First-principles data

Task: estimate the r2SCAN+U result for an olivine FePO4(010) slab (top layer O, then FePO2).
Answer: m_loc of the uppermost Fe sites 3.88 μ_B